monoclinic NaPdF4 (P2_1/c, #14) by r2SCAN shifted to the HSE06 gap → computed absorption onset energy minus bandgap 0.16 eV, E_onset (direct absorption, α = 10/μm) 2.90 eV, absorption coefficient at 589 nm from direct transitions 0.00 per μm, ideal solar conversion efficiency of a 0.5 micron thick PV cell without phonon-assisted absorption 7.5 %
rhombohedral CsZn2(BO3)Cl2 (R32, #155), 300 K by DFT (r2SCAN) → cubic anharmonicity of the forces at classical thermal amplitudes as a percentage of the harmonic term 18
Ba2Bi2CuZnF14 (C2/c) by hybrid DFT (HSE06) → magnitude of the largest Cu magnetic moment within atomic spheres 0.82 μB
monoclinic Cu2HgBeO5 (P2_1/c, #14) by r2SCAN+rVV10 → mean atomic volume 12 Å³/atom
spinel mercury thioindate, holes in the valence band by HSE06 with spin–orbit coupling → thermopower at 900 K for a doping level of 1e+18 cm⁻³ 801 μV/K, thermopower at 900 K for a doping level of 1e+19 cm⁻³ 606 μV/K, thermopower at 900 K for a doping level of 1e+20 cm⁻³ 408 μV/K, thermopower at 900 K for a doping level of 1e+21 cm⁻³ 211 μV/K
cubic Sr2ScNbO6 (Fm-3m, #225) by SevenNet-l3i5 (machine-learned potential) (remark: without LO-TO splitting) → maximum zone-center phonon frequency (no LO-TO splitting) 822 cm⁻¹
tetragonal Ca3LaSn12 (P4/mmm, #123) by DFT (r2SCAN) → ε″ (interband, 3 eV) 8.6, ε″ (interband, 5 eV) 5.5
Cs4FeSbCl12 (P4/mmm) by r2SCAN+U+rVV10 → pressure derivative of the band gap -55.0 meV/GPa, computed band-gap deformation potential dE_g/d ln V 0.80 eV, log-log slope of magnetic moment versus volume 0.02, hydrostatic bulk modulus 14.6 GPa
paraguanajuatite (bismuth triselenide), substitutional F on the Se site (F_Se), crystallographic site 6c, frac. coords. [0, 0, 0.21] by r2SCAN+rVV10 with HSE06 band edges (remark: further charges may be stable) → (+/0) donor level above the valence band 0.82 eV, (+/0) donor level below the conduction band 0.00 eV
tetragonal Pd6CuAs(100) surface (I4/mmm, #139), film thickness 6.1 Å by DFT (r2SCAN) → DOS near EF (about ±0.2 eV) 0.846 states/eV per atom
tetragonal Tl2MnF4 (I4/mmm, #139) by PBEsol+DMFT → maximum dynamically screened moment of a d shell in the paramagnetic state 4.901 μB, instantaneous d-shell moment (maximum over sites) 4.910 μB
BaSr3Ca2Mo2O12 (R3m), holes by HSE06 with spin–orbit coupling → thermopower at room temperature for a doping level of 1e+18 cm⁻³ 736 μV/K, thermopower at room temperature for a doping level of 1e+19 cm⁻³ 538 μV/K, thermopower at room temperature for a doping level of 1e+20 cm⁻³ 342 μV/K, thermopower at room temperature for a doping level of 1e+21 cm⁻³ 154 μV/K
tetragonal CaRhCoP2 (I-4m2, #119), (100) biaxial strain, ε = -0.75% by DFT (PBEsol) → unit-cell edge length c 9.477 Å, mass per unit volume 6.114 g/cc, mean nearest-neighbour (NN) spacing 2.424 Å, minimum first-shell distance around Ca 2.975 Å, maximum first-shell Ca–neighbour separation r_max 3.075 Å, ε⊥ (normal to the (100) plane) 0.508 %
trigonal KNaSO4(01-12) surface (P-3m1, #164), outermost layer 2 O, subsurface O by DFT (r2SCAN) → E − E_VBM of occupied surface states 0.23 eV, average surface stress (fxx + fyy)/2 (positive in tension) 0.5 N/m
tetragonal Zr2AgAu (P4mm, #99) by DFT (r2SCAN) → plasma frequency 4.32 eV, rms electron group velocity at EF 5.24 ×10⁵ m/s, bulk resistivity × electron mean free path 14.2 ×10⁻¹⁶ Ω m², minimum plasma energy ħω_p 3.98 eV, largest principal plasma frequency 4.48 eV, figure of merit ρλ along the optimal transport axis 12.9 ×10⁻¹⁶ Ω m²
SrFeTeO6 (C2), (001) surface, ending in half a plane of Sr over O by DFT (r2SCAN) → averaged surface energy E_surf 0.94 J m-2, half the trace of the mean surface stress tensor (tensile positive) -1.0 N/m
monoclinic NaY(PO4)F (C2/m, #12), holes in the valence band by r2SCAN with spin–orbit coupling (remark: The holes are so heavy that they may hop rather than move in bands, which the calculation assumes) → thermopower at room temperature for a doping level of 1e+18 cm⁻³ 783 μV/K, thermopower at room temperature for a doping level of 1e+19 cm⁻³ 585 μV/K, thermopower at room temperature for a doping level of 1e+20 cm⁻³ 387 μV/K, thermopower at room temperature for a doping level of 1e+21 cm⁻³ 196 μV/K
orthorhombic Cu3BrI2 (Imm2, #44) by DFT (PBEsol) → enthalpy of formation -0.3 eV per atom
orthorhombic BaPdScSe3 (Pnma, #62) by r2SCAN+rVV10 → G 26.5 GPa, Young's modulus E 67.9 GPa, ν 0.28, mass per unit volume 5.86 g/cc, hydrostatic bulk modulus 52.0 GPa, elastic anisotropy (universal index) 0.34
tetragonal Ca2AgAu3Al4 (P-4m2, #115) by DFT (r2SCAN) → B0 86 GPa
η-Ti3N2 (R-3m) by MACE-MPA-0 (machine-learned potential) → softest optical mode frequency at q = 0 (negative if unstable) 151.0 cm⁻¹
orthorhombic CaLaAgSe2S (Cmcm, #63) by r2SCAN+rVV10 → principal EFG component Vzz at the Ag site 2.32 ×10²¹ V/m², η of the EFG at Ag 0.14, principal EFG component Vzz at the Ca site -1.72 ×10²¹ V/m², η of the EFG at Ca 0.50, absolute value of the nuclear quadrupole coupling constant of calcium 1.70 MHz, position of the highest-frequency peak in the calcium NQR spectrum 0.355 MHz
monoclinic GdAt2Br (C2/m, #12) by r2SCAN+rVV10 shifted to the HSE06 gap → n(589 nm) at 46° from c 2.10, n (E ∥ b, λ = 589 nm) 2.13, refractive index for 589 nm light polarised at an angle of 27° to the a-axis 2.21
tetragonal Tl2HfI5Cl (I4mm, #107) by r2SCAN+rVV10 → mean atomic volume 38 Å³/atom
monoclinic ScGa7Al24N32(110) surface (Cm, #8) by DFT (r2SCAN) → specific surface energy 2.2 J m-2
FeSi23O47F (P1) by DFT (r2SCAN) (remark: the magnetic order is undecided) → maximum local magnetic moment 3.65 μB, magnetisation μ0M 0.06 T, energy of the lowest non-ferromagnetic order relative to the ferromagnetic state 0.0 meV per magnetic atom
orthorhombic BaPdGe2 (Pmmn, #59) by DFT (r2SCAN) → G 21.0 GPa, Young's modulus E 56.4 GPa, ν 0.34, mass per unit volume 6.66 g/cc, hydrostatic bulk modulus 57.0 GPa, elastic anisotropy (universal index) 5.2
orthorhombic YFBr2 (Immm, #71), 2D form, 1-layer slab by rev-vdW-DF2 → CBM depth below vacuum 3.9 eV
CdGaPS (R3m), Si on Ga's site, in the growth that favours it most by r2SCAN with HSE06 band edges → formation energy for EF in the middle of the band gap 0.02 eV
tetragonal Ca2Au5Al2 (P4/mmm, #123) by PBEsol+SOC (remark: doubtful) → DOS near EF (about ±0.2 eV) 0.405 states/eV per atom
amorphous Si0.67Al0.33O1.835 by r2SCAN+rVV10 (remark: a learned potential made the glass) → clamped-ion relative permittivity 2.20, εs 4.38
orthorhombic Ba3RhZn (Pmmn, #59) by r2SCAN+rVV10 → mean Bader basin volume V_Bader of Ba 36.6 Å³, mean Bader basin volume V_Bader of Rh 39.4 Å³, mean Bader basin volume V_Bader of Zn 38.0 Å³